Calculated properties

- BaPd2InSn [P4/nmm], 119Sn Mössbauer spectrum: r²SCAN isomeric shift of Sn referred to CaSnO₃ or SnO₂ 1.89 mm/s, Mössbauer quadrupole splitting of tin 0.07 mm/s, zz component of the Sn electric-field-gradient tensor in its principal axis system -0.82 ×10²¹ V/m², EFG asymmetry parameter η at the Sn site 0.00
- Mg3IrO6 [R-3]: r²SCAN bulk modulus 144 GPa
- Zr₃PrF₁₅ [R3m, No. 160]: r²SCAN lattice vibrational free energy at 50 K 50 meV atom⁻¹, lattice vibrational free energy at 100 K 48 meV atom⁻¹, lattice vibrational free energy at 200 K 34 meV atom⁻¹, lattice vibrational free energy at 298 K 12 meV atom⁻¹, lattice vibrational free energy at 600 K -95 meV atom⁻¹, lattice vibrational free energy at 1000 K -294 meV atom⁻¹
- Ca₂Mn(PO₄)₂·2H₂O [P1̄, No. 2], for T = 600 K: r2SCAN+U frequency at 50% cumulative lattice thermal conductivity for 100 nm grains 83 1/cm, frequency at 90% cumulative lattice thermal conductivity for 100 nm grains 249 1/cm